Calculated properties

We ran r2SCAN with spin–orbit coupling on SrCaNi4 (F-43m) and found that its orbital moment of Ni for a-axis magnetisation is 0.018 Bohr magnetons.

When CrI2Cl (C2/m) is calculated with r2SCAN with spin–orbit coupling, the orbital moment of Cr with magnetisation in the [−0.45 0 1] direction is 0.032 Bohr magnetons and the orbital moment of Cr with magnetisation in the [1 0 0.65] direction is 0.031 Bohr magnetons.

When Zr2FeCo6 (C2/m) is calculated with r2SCAN with spin–orbit coupling, the orbital moment μ_L of Fe for b-axis magnetisation is 0.051 Bohr magnetons.

When FePd2Te2 (Ibam) is calculated with r2SCAN with spin–orbit coupling, the orbital moment of Fe for a-axis magnetisation is 0.079 Bohr magnetons and the orbital moment per Fe atom (M ∥ c) is 0.057 Bohr magnetons.

We ran r2SCAN with spin–orbit coupling on Ti2VCu (P4/mmm) and found that its orbital moment per Ti atom (M ∥ c) is -0.004 Bohr magnetons, its orbital moment per V atom (M ∥ c) is -0.019 Bohr magnetons, its orbital moment per Cu atom (M ∥ c) is 0.001 Bohr magnetons, its orbital moment of Ti for a-axis magnetisation is -0.002 Bohr magnetons, its orbital moment of V for a-axis magnetisation is -0.019 Bohr magnetons and its orbital moment of Cu for a-axis magnetisation is 0.005 Bohr magnetons.

When G-phase Zr6Co7Al16 is calculated with r2SCAN with spin–orbit coupling, the orbital moment of Zr for a-axis magnetisation is -0.007 Bohr magnetons.

When Fr2NaGdF6 (Fm-3m) is calculated with r2SCAN with spin–orbit coupling, the orbital moment of Gd for a-axis magnetisation is 0.011 Bohr magnetons.

When Ti3MnNi2Ga3 (P-62m) is calculated with r2SCAN with spin–orbit coupling, the orbital moment per Ni atom (M ∥ c) is 0.001 Bohr magnetons.

When BiCrO3 (P21/c) is calculated with r2SCAN with spin–orbit coupling, the orbital moment μ_L of Cr for b-axis magnetisation is -0.035 Bohr magnetons.

We ran r2SCAN with spin–orbit coupling on MnRhIr2 (P4/mmm) and found that its orbital moment μ_L of Mn for b-axis magnetisation is 0.058 Bohr magnetons, its orbital moment μ_L of Ir for b-axis magnetisation is -0.048 Bohr magnetons and its orbital moment per Ir atom (M ∥ c) is -0.016 Bohr magnetons.

We ran r2SCAN with spin–orbit coupling on TiVFe2 (Fm-3m) and found that its orbital moment of Ti for a-axis magnetisation is -0.019 Bohr magnetons, its orbital moment of V for a-axis magnetisation is -0.028 Bohr magnetons and its orbital moment of Fe for a-axis magnetisation is 0.037 Bohr magnetons.

We ran r2SCAN with spin–orbit coupling on YMnCo4 (F-43m) and found that its orbital moment of Y for a-axis magnetisation is -0.008 Bohr magnetons, its orbital moment of Mn for a-axis magnetisation is 0.008 Bohr magnetons and its orbital moment of Co for a-axis magnetisation is 0.089 Bohr magnetons.

When BiCrTeO6 (P-31c) is calculated with r2SCAN with spin–orbit coupling, the orbital magnetic moment of chromium with spins along [120] is -0.033 Bohr magnetons.

We ran r2SCAN with spin–orbit coupling on Fe2Pd8Au (C2/m) and found that its orbital moment μ_L of Au for b-axis magnetisation is 0.023 Bohr magnetons.

We ran r2SCAN with spin–orbit coupling on CuNiSeS (R3m) and found that its orbital moment μ_L of Ni for b-axis magnetisation is 0.074 Bohr magnetons and its orbital moment μ_L of S for b-axis magnetisation is -0.003 Bohr magnetons.

When NiPd8Cu2 (C2/m) is calculated with r2SCAN with spin–orbit coupling, the orbital moment μ_L of Cu for b-axis magnetisation is 0.002 Bohr magnetons.